DFT results

DFT-r2SCAN predicts that Na₂Ca₃PaS₆ (space group C2/m) has a magnetic polarization J of 0.042 T.
r²SCAN+rVV10 gives C₁₁H₁₄BrNO₃S (space group P1̄) an occupation n_2p per C atom of 2.9, a barycentre of the filled part of the C 2p band referenced to the valence band edge Ev of -4.26 eV, an occupation n_1s per H atom of 0.7, a barycentre of the filled part of the H 1s band referenced to the valence band edge Ev of -5.24 eV, an occupation n_2p per O atom of 4.7 and a barycentre of the filled part of the O 2p band referenced to the valence band edge Ev of -3.19 eV.
DFT-r2SCAN predicts that Y6NiPd (space group Pmc21) has a product of resistivity and electron mean free path along the least favourable axis of 55.6 ×10⁻¹⁶ Ω m² and a spin polarization of the current of -7 %.
r²SCAN+rVV10 predicts that glassy Ag₂₀Ge₂₅Sb₅Te₅₀ (at.%) (remark: a learned potential made the glass) has a ρ of 6.265 g cm⁻³, a tensile modulus of 31.436 GPa, a ⟨CN⟩ of 3.840, a bond length (mean) of 2.796 Å and a per-atom formation energy of 0.024 eV atom⁻¹.
DFT-r2SCAN predicts that HoNiGa₂ (space group Cmcm) has an average atomic basin volume of holmium from Bader analysis of 16.1 Å3, an average atomic basin volume of nickel from Bader analysis of 15.7 Å3 and an average atomic basin volume of gallium from Bader analysis of 17.7 Å3.
DFT-r2SCAN predicts that HoCu₂Ge₂ (space group I4/mmm) has a plasma energy of 4.74 eV, a Fermi velocity vF (rms) of 8.21 ×10⁵ m/s, an electrical resistivity times electron MFP of 18.9 ×10⁻¹⁶ Ω m², a lowest Drude plasma frequency of 4.31 eV, a maximum plasma frequency of 4.93 eV and a resistivity–mean free path product along the best axis of 18.8 ×10⁻¹⁶ Ω m².
r²SCAN and r²SCAN+rVV10 gives HgZn3Se4 (space group Pmn21) (remark: signs depend on the cell's orientation) an ionic Pockels tensor component r33^ion of -1.43 pm/V, an ionic Pockels tensor component r13^ion of 1.02 pm/V, an ionic Pockels tensor component r51^ion of 0.81 pm/V, an ionic Pockels tensor component r23^ion of 0.76 pm/V and an ionic Pockels tensor component r42^ion of 0.71 pm/V.
DFT-r2SCAN predicts that SrLa₅Sn₃ (space group P6₃/mcm) has a modulus of elasticity in shear of 24.8 GPa, a tensile modulus of 63.0 GPa, a Poisson's ratio of 0.27, a mass density of 6.38 g cm⁻³, a bulk modulus (K) of 45.3 GPa and an AU of 0.31.
DFT-r2SCAN predicts that La₂Ti₄O₁₁ (space group C2/c) has an incompressibility of 144 GPa.
r²SCAN+U predicts that HfMoO₄ (space group C2/m) (at T = 600 K) has a median mean free path Λ of thermal energy carriers of 19 nm, a κ-weighted median phonon speed of 3.4 km/s and a median lifetime of heat-carrying phonons of 5.1 ps.
r²SCAN+rVV10 with HSE06 band edges gives Re(0001) on ZrSiO4(101) (zircon structure) a φBn of 2.75 eV.
r²SCAN+rVV10 gives xenon (110)/zinc telluride (110) an interfacial work of separation of 0.203 J/m², a shortest interfacial contact distance of 3.56 Å and an interface dipole Δ of -0.403 eV.